According to DFT-r2SCAN, thortveitite-type In2Si2O7 has a cell volume (Z = 2) of 263.8 Å³.

According to DFT-r2SCAN, RbSbO2 in P3121 has a cell volume (Z = 3) of 234.4 Å³.

At the N12 level, Pt3GeS4 in Pmm2 shows a cell volume of 150.3 Å³ and a number of formula units Z of 1.

At the DFT-PBEsol level, Al2Ga2STe5 in Cm, monoclinic shows a cell volume of 586.0 Å³, a number of formula units Z of 2 and a volume per atom of 29.30 Å³.

According to DFT-r2SCAN, InVO4 in Pnc2, orthorhombic has a cell volume of 136.7 Å³ and a number of formula units Z of 2.

At the DFT-r2SCAN level, Ti3Se in Cmcm shows a cell volume (Z = 4) of 260.5 Å³.

According to DFT-r2SCAN, CaCO3 in Imm2, orthorhombic has a cell volume of 118.8 Å³ and a number of atoms in the cell of 10.

According to DFT-PBE, YTiFe11C in Imm2, orthorhombic has a cell volume of 349.2 Å³ and a number of atoms in the cell of 28.

According to DFT-r2SCAN, NdAgPo2 in P2_12_12_1, orthorhombic has a cell volume (Z = 4) of 540.5 Å³.

At the DFT (LDA) level, Al8CuIr3 in P422, tetragonal shows a cell volume of 182.3 Å³, a number of formula units Z of 1 and a volume per atom of 15.19 Å³.

At the DFT-r2SCAN level, Sr3ZnIn in P2_1/m, monoclinic shows a cell volume of 376.2 Å³ and a number of atoms in the cell of 10.

According to DFT-r2SCAN, CrSi3 in P2/c, monoclinic has a cell volume of 1128 Å³ and a number of atoms in the cell of 80.

At the r2SCAN+rVV10 level, NaAgCl4 in P2_1/c, monoclinic shows a cell volume (12 atoms) of 289.2 Å³ and a volume per atom of 24.10 Å³.

At the DFT-r2SCAN level, Ba2Ru2ZnSb4 in P4/nmm shows a cell volume of 497.3 Å³ and a number of atoms in the cell of 18.

At the DFT-PBEsol level, Ca2USb2O10 in C2/m, monoclinic shows a cell volume (Z = 2) of 419.2 Å³ and a volume per atom of 13.97 Å³.

According to DFT-r2SCAN, rhombohedral NiF3 in R-3c has a cell volume (hexagonal axes) of 255.6 Å³ and a number of atoms in the cell of 24.